Calculated properties

Calculations on hexagonal WP in P-6m2, No. 187 with PBEsol yield a unit cell volume (Z = 1) of 28.51 Å³.
Calculations on BaSrMn2O6 in P63/mmc with PBE+U yield a unit cell volume of 253.8 Å³, a number of formula units Z of 2 and a volume per atom of 12.69 Å³.
With r²SCAN, we obtain for Rb4H4TeS3 in Cm a volume of the conventional unit cell (24 atoms) of 629.7 Å³.
With PET-OMAD-S (machine-learned potential), we obtain for orthorhombic SeO2 in Ama2, No. 40 a volume of the unit cell of 177.5 Å³, a number of formula units Z of 4 and a volume per atom of 14.79 Å³.
Calculations on Sr2MgS3 in P-3m1 with PBEsol yield a unit cell volume of 139.9 Å³, a number of atoms in the cell of 6 and a volume per atom of 23.31 Å³.
With SevenNet-0 (machine-learned potential), we obtain for tetragonal GaAlBi2 in P-4m2, No. 115 a conventional cell volume of 134.4 Å³ and a number of formula units Z of 1.
With SevenNet-l3i5+D3(BJ) (machine-learned potential), we obtain for rhombohedral La5AlO9 in R3, No. 146 a unit cell volume (hexagonal axes, 45 atoms) of 705.2 Å³ and a volume per atom of 15.67 Å³.
Calculations on trigonal Sr2CaO3 in P-3m1, No. 164 with r²SCAN yield a conventional cell volume (6 atoms) of 96.06 Å³.